Q: What does r2SCAN+D3(BJ) give for monoclinic PtSeTe (P2/m, #10)?
A: The DOS near E_F (about ±0.4 eV) is 0.315 states/eV per atom and the highest Γ-point phonon frequency of the simulation cell is 211.0 cm^-1.

Task: estimate the r²SCAN result for a neutral Au-on-Si antisite defect (3-fold site) in monoclinic Au2Si3Y2 (P2_1/m, #11) (supercell size: 28 atoms).
Answer: DOS near E_F (about ±0.4 eV) 0.264 states/eV per atom